Calculated properties

Compound	Space group	System	Method	V/N [Å³/atom]
CoI3	R-3	at 1.5 GPa	r2SCAN+rVV10	29